{"compound": "AlSr2GeAs", "space_group": "P-1", "system": "neutral V_Sr (8-fold site), calculated in a cell of 30 atoms", "method": "r²SCAN", "mean outward relaxation of the nearest neighbours around the defect [Å]": -0.203, "largest displacement magnitude among host-lattice atoms [Å]": 1.042}